| Formula | Space group | Case | Method | Remark | Result |
|---|---|---|---|---|---|
| Hf2ZrTi6CN2 | Cm | - | AM05 | - | atomic volume 15 Å³ per atom |
| CaBi2HfO6 | R3 | - | DFT (r2SCAN) | - | electron effective mass 0.86 mₑ |
| Y4TiSi2O9F6 | Cmcm | - | hybrid DFT (HSE06) | - | ion-clamped dielectric constant 2.98; index of refraction (n) 1.73; birefringence Δn 0.039; sub-bandgap reflectance 0.071; electronic polarizability 26.4 Å³ per formula unit |
| ScInS2 | P63/mmc | biaxially strained by +0.5% in the (10-10) plane | DFT (PBEsol) | doubtful: the gap is so narrow that the bands may be inverted | mh* (harmonic average over directions) 0.257 mₑ |